Calculated properties

monoclinic Hf6CuZn5 (No. 12) by PBEsol -> electronic density of states near the Fermi level (within about 0.4 eV) 0.709 states/eV per atom
monoclinic UFe4Al8 (No. 12), Cd(Al) center (12-fold site), 1/16 substitution by PBEsol -> electronic density of states near the Fermi level (within about 0.4 eV) 0.993 states/eV per atom, spin polarization near EF 21.48 %, net spin magnetic moment per cell 13.25 μB, maximum site-projected spin moment 1.419 μB
orthorhombic CrCu3Te2Se2 (No. 35) by HISS -> electronic density of states near the Fermi level (within about 0.4 eV) 0.315 states/eV per atom, spin polarization near EF 50.08 %, maximum site-projected spin moment 3.047 μB, E_mix (ref. CrCu3Se4 and CrCu3Te4, both P-43m) -0.024 meV/atom
monteponite (CdO) by LDA -> electronic density of states near the Fermi level (within about 0.4 eV) 0.289 states/eV per atom, highest Γ-point phonon frequency of the simulation cell 385.3 cm^-1
orthorhombic Li2Ni4AsP3 (No. 38) by SOGGA11 -> electronic density of states near the Fermi level (within about 0.4 eV) 0.581 states/eV per atom, E_mix (ref. LiNi2P2 and LiNi2As2, both I4/mmm) 7.877 meV/atom
orthorhombic Ba4Ag3Cu (No. 25) by r2SCAN+SOC -> electronic density of states near the Fermi level (within about 0.4 eV) 0.736 states/eV per atom
Mo2RuAl5 (P4/mmm), Ag substituting for Ru, 1 in 4 by PBEsol -> electronic density of states near the Fermi level (within about 0.4 eV) 0.634 states/eV per atom
Heusler ScPd2Sn, Ti(Sc) center, 1/8 substitution by TM -> electronic density of states near the Fermi level (within about 0.4 eV) 0.477 states/eV per atom
cubic TaCoNiGa (No. 216) by r²SCAN -> electronic density of states near the Fermi level (within about 0.4 eV) 0.841 states/eV per atom
Pd3Te8 (R-3) by rev-vdW-DF2 -> electronic density of states near the Fermi level (within about 0.4 eV) 0.527 states/eV per atom
tetragonal Zr2Cu2GeSiP2 (No. 115) by r2SCAN+SOC -> electronic density of states near the Fermi level (within about 0.4 eV) 0.148 states/eV per atom
Zr2TiNb3N6 (P3m1), neutral Ti-on-Nb antisite (site 2 of 3), 48-atom cell by r²SCAN -> electronic density of states near the Fermi level (within about 0.4 eV) 0.364 states/eV per atom
tetragonal HfTi2C3 (No. 139) by AM05 -> electronic density of states near the Fermi level (within about 0.4 eV) 0.158 states/eV per atom
monoclinic TaWMo2S8 (No. 8), -2.4% (100) biaxial strain by LDA -> electronic density of states near the Fermi level (within about 0.4 eV) 0.290 states/eV per atom
Mn2ZnGaGe2 (Cmcm) by OFR2 -> electronic density of states near the Fermi level (within about 0.4 eV) 0.354 states/eV per atom, spin polarization near EF -17.38 %, maximum site-projected spin moment 2.200 μB
trigonal WMoCuAl9 (No. 149) by r2SCAN+SOC -> electronic density of states near the Fermi level (within about 0.4 eV) 0.445 states/eV per atom